Calculated properties

Calculations on ordered GaP0.5Sb0.5 in C2/m, No. 12 with LDA (remark: without LO-TO splitting) yield a top optical phonon of 189 cm⁻¹.
Calculations on La3Cu2In4 in C2/m, No. 12 with r2SCAN yield a plasma frequency of 2.27 eV, a rms Fermi velocity of 2.78 ×10⁵ m/s, a resistivity times mean free path of 29.6 ×10⁻¹⁶ Ω m², a lowest plasma frequency of 2.10 eV, a highest plasma frequency of 2.53 eV and a resistivity times mean free path along best axis of 22.9 ×10⁻¹⁶ Ω m².
Calculations on chromium(III) oxychloride in Pmmn, No. 59 with BEEF-vdW yield an energy of formation of -1.7 eV per atom. In experiments on CrOCl (Pmmn), the formation enthalpy is -566.47 kJ/mol (298 K).
Calculations on Sr4Al6O13 in I-43m, No. 217 with r2SCAN yield an energy of formation of -3.3 eV per atom.
With r2SCAN with HSE06's shift, we obtain for amorphous germanium-tellurium-selenium (23 at.% Ge, 38 at.% Te and 39 at.% Se) (remark: a learned potential made the glass; this method failed a lab check: Tauc gap, between like materials) a calculated Tauc gap of 1.024 eV.
Calculations on Ca3Mn2W2O12 in P1, No. 1 with r2SCAN+U yield a bulk modulus of 143 GPa.
Calculations on N at the O position in beta-beryllium oxide with r2SCAN with HSE06 band edges yield a zero phonon line (electron capture at charge 0) of 6.08 eV, a relaxation energy (electron capture at charge 0) of 1.37 eV, a mean phonon energy (electron capture at charge 0) of 111 meV, a lower bound on the Huang Rhys factor (electron capture at charge 0) of 12.4 and an emission peak if radiative (electron capture at charge 0) of 4.70 eV.
Calculations on chalcopyrite magnesium silicon arsenide with LDA yield a volume of 23 Å³ per atom.